First-principles data

Task: estimate the r²SCAN+rVV10 and r²SCAN result for Ga₂Te₂Se (Cc, No. 9).
Answer: C46 1.3 GPa

Task: estimate the r2SCAN result for Mn₃Ru (Immm, No. 71).
Answer: C11 158 GPa, C12 128 GPa, C13 122 GPa, C22 221 GPa, C23 38.1 GPa and C33 218 GPa

Task: estimate the r2SCAN result for K9Y3Si12O32F2 (P-1).
Answer: C44 43.5 GPa, C55 25.1 GPa, C66 33.5 GPa, C14 3.7 GPa, C15 -0.3 GPa and C16 1.8 GPa

Q: What does r²SCAN+rVV10 give for C₆H₄CuN₄O₂ (P2₁/c, No. 14)?
A: The C44 is 16.6 GPa, the C55 is 8.9 GPa, the C66 is 11.3 GPa, the C15 is -3.0 GPa, the C25 is 3.9 GPa and the C35 is -3.1 GPa.

Q: What does r2SCAN give for Ta₄Mn₅Al (P4/mmm, No. 123)?
A: The C11 is 363 GPa, the C12 is 113 GPa, the C13 is 120 GPa, the C33 is 276 GPa, the C44 is 107 GPa and the C66 is 101 GPa.

Task: estimate the r²SCAN+rVV10 and r²SCAN result for AgC4N3 (Ima2).
Answer: C11 56.0 GPa, C12 22.2 GPa, C13 51.3 GPa, C22 21.4 GPa, C23 23.8 GPa and C33 65.2 GPa

Task: estimate the r²SCAN+rVV10 result for C₁₆H₁₂O (P-1, No. 2).
Answer: C24 -0.1 GPa, C25 -0.2 GPa, C26 3.5 GPa, C34 -1.3 GPa, C35 1.1 GPa and C36 0.9 GPa

Task: estimate the r²SCAN and PBEsol+U result for Sr₂MnHfS₅ (Cmc2₁, No. 36).
Answer: C44 27.1 GPa, C55 29.0 GPa and C66 31.1 GPa

Task: estimate the r2SCAN result for SrZnBiF (P4/nmm) (remark: elastically unstable).
Answer: C11 104 GPa, C12 17.2 GPa, C13 31.9 GPa, C33 57.7 GPa, C44 -2.9 GPa and C66 14.3 GPa

Q: What does r2SCAN give for Ho₂CuGe₄O₁₂ (P-1, No. 2)?
A: The C11 is 138 GPa, the C12 is 75.4 GPa, the C13 is 85.9 GPa, the C22 is 177 GPa, the C23 is 84.2 GPa and the C33 is 201 GPa.

Task: estimate the r2SCAN result for Y₆PtSn₂ (P-62m, No. 189).
Answer: C11 99.8 GPa, C12 48.5 GPa, C13 55.1 GPa, C33 82.2 GPa and C44 44.8 GPa

Task: estimate the r²SCAN+rVV10 result for C₁₄H₁₃NO₂ (P-1, No. 2).
Answer: C11 12.7 GPa, C12 7.7 GPa, C13 10.0 GPa, C22 20.4 GPa, C23 10.6 GPa and C33 15.2 GPa